First-principles data

CaRh2GaGe in I4mm, no. 107 by SG4 → V/N 17.7 Å³ per atom
Ga2CO in P-4m2, no. 115 by HSE06 hybrid DFT → V/N 12.1 Å³ per atom